DFT results

r2SCAN meta-GGA predicts that a (111) slab of coldwellite (Pd3Ag2S) has a surface energy of 0.94 J/m2.

r²SCAN+DMFT at 600 K with no U on the anions, paramagnetic, from the conductivity under 0.5 eV gives tetragonal LiTiO2 (P-4m2) a plasma energy of the conductivity under 0.5 eV by DMFT of 2.18 eV.

r2SCAN meta-GGA predicts that tetragonal Hf3MnIr2 (P4/mmm) has a theoretical band gap with spin-orbit coupling of 0.00 eV.

r²SCAN+rVV10 with HSE06 band edges gives Sm on Cu's site in sulvanite-type Cu3VTe4 (P-43m) (remark: 4f levels left out) a transition level above valence band (+2/+1) of 0.13 eV, a transition level below conduction band (+2/+1) of 0.97 eV, a transition level above valence band (+1/0) of 0.58 eV, a transition level below conduction band (+1/0) of 0.52 eV, a transition level above valence band (0/-1) of 0.83 eV and a transition level below conduction band (0/-1) of 0.27 eV.

r2SCAN meta-GGA gives elpasolite K2LiScF6 a field gradient Vzz (K) of 0.00 ×10²¹ V/m², a field gradient Vzz (Li) of 0.00 ×10²¹ V/m², a field gradient Vzz (Sc) of 0.00 ×10²¹ V/m², a field gradient Vzz (F) of 2.42 ×10²¹ V/m² and a field gradient's asymmetry (F) of 0.00.

r²SCAN+U+rVV10 shifted to the HSE06 gap gives monoclinic CdMnBr4 (P2/m) a refractive index at long wavelengths of 1.97, an electronic permittivity of 3.89, a refractive index at 589 nm of 2.02, a birefringence at long wavelengths of 0.043, a birefringence at 589 nm of 0.048 and a Abbe number of 27.

DFT (PBEsol) predicts that monoclinic CaHgAs (C2/m) has a lowest optical phonon at the zone centre (negative if imaginary) of 47.82 cm⁻¹.

r2SCAN meta-GGA predicts that hexagonal LaPd2In3 (P6/mmm) has an elastic constant (C11) of 136 GPa, an elastic constant (C12) of 57.0 GPa, an elastic constant (C13) of 74.7 GPa, an elastic constant (C33) of 166 GPa and an elastic constant (C44) of 47.4 GPa.

HISS gives orthorhombic Cs2LiPO4 (Cmc2_1) a theoretical widest gap near the Fermi level of 6.991 eV and a theoretical gap between filled and empty levels of 6.991 eV.

r2SCAN meta-GGA gives monoclinic Zn3Ge3N4 (P2_1) a volume of 12.7 Å³/atom.

r²SCAN+rVV10 gives LaY5Sb6 (C2/m) an elastic constant (C44) of 54.4 GPa, an elastic constant (C55) of 54.3 GPa, an elastic constant (C66) of 40.0 GPa, an elastic constant (C15) of -20.0 GPa, an elastic constant (C25) of 20.0 GPa and an elastic constant (C35) of -0.1 GPa.

r²SCAN+rVV10 predicts that monoclinic Bi2NiS5 (P2/m) has a net magnetic moment of 0.00 μB/atom.

r2SCAN meta-GGA predicts that Ni8AlAs2 (Immm) has a states at the Fermi level per eV per atom of its element (Ni 3d) of 0.50, a states at the Fermi level per eV per atom of its element (Al 3p) of 0.21, a states at the Fermi level per eV per atom of its element (As 4s) of 0.039 and a states at the Fermi level per eV per atom of its element (As 4p) of 0.27.

r2SCAN meta-GGA gives tetragonal FeCo2Ga3 (P4/mmm) (remark: doubtful: it relaxed to a cell whose proportions differ from the given one's by over 8%) a lowest optical phonon at the zone centre (negative if imaginary) of 107.9 cm⁻¹.

r2SCAN meta-GGA gives triclinic CeHf3O8 (P1) a mean Bader basin volume (Ce) of 14.6 Å³, a mean Bader basin volume (Hf) of 9.9 Å³ and a mean Bader basin volume (O) of 12.1 Å³.

r²SCAN, harmonic gives Sc2Ti2O7 (C2/m) a top of the phonon spectrum by r2SCAN of 995 cm⁻¹, a lowest phonon among the waves that double the cell (negative if imaginary) by r2SCAN of 75 cm⁻¹, a ratio of the lowest phonon gap's upper edge to its lower (1 if there is no gap) by r2SCAN of 1.02 and a harmonic heat capacity per volume at 298 K by r2SCAN of 2.343 MJ/(m³·K).

r2SCAN meta-GGA gives tetragonal Hf5Co2Au (I4/mcm) a mean Bader basin volume (Hf) of 15.8 Å³, a mean Bader basin volume (Co) of 19.5 Å³ and a mean Bader basin volume (Au) of 28.2 Å³.

DFT (PBEsol) gives cubic RhNi7 (Fm-3m) a density of states within about 0.2 eV of the Fermi level of 1.715 states/eV per atom, a spin polarisation near the Fermi level of -61.86 % and a largest spin moment on one atom of 0.759 μB.

r2SCAN meta-GGA predicts that Y3IrAl3GeSi (P-6) has a states at the Fermi level per eV per atom of its element (Y 4d) of 0.42, a states at the Fermi level per eV per atom of its element (Ir 5d) of 0.21, a states at the Fermi level per eV per atom of its element (Al 3p) of 0.13, a states at the Fermi level per eV per atom of its element (Ge 4s) of 0.011, a states at the Fermi level per eV per atom of its element (Ge 4p) of 0.073 and a states at the Fermi level per eV per atom of its element (Si 3p) of 0.072.

DFT (PBEsol) predicts that tetragonal Ca2La4Pb2ON (I4/mmm) has a density of states within about 0.2 eV of the Fermi level of 0.658 states/eV per atom, a shear modulus (Hill average) of 40.77 GPa, a Young's modulus (Hill average) of 102.0 GPa, an elastic constant C11 of 114.6 GPa, an elastic constant C12 of 59.10 GPa and an elastic constant C13 of 41.39 GPa.

HSE06+SOC predicts that holes in orthorhombic lead hexafluorozirconate (Cmme) has a Seebeck coefficient at 600 K (doping 1e+18 per cm³) of 692 μV/K, a Seebeck coefficient at 600 K (doping 1e+19 per cm³) of 494 μV/K, a Seebeck coefficient at 600 K (doping 1e+20 per cm³) of 301 μV/K and a Seebeck coefficient at 600 K (doping 1e+21 per cm³) of 132 μV/K.

r2SCAN meta-GGA gives TlBaAg2Te4 (I4mm) a formation energy of -0.66 eV/atom.

r²SCAN shifted to the HSE06 gap predicts that MgGaO(BO3) (Pnma) has a refractive index at 589 nm (along a) of 1.77, a refractive index at 589 nm (along b) of 1.73 and a refractive index at 589 nm (along c) of 1.75.

r2SCAN meta-GGA predicts that monoclinic Cr2VSe4 (C2/m) has a rms displacement along one axis at 0 K (Cr) of 0.043 Å, a rms displacement along one axis at 0 K (V) of 0.045 Å and a rms displacement along one axis at 0 K (Se) of 0.040 Å.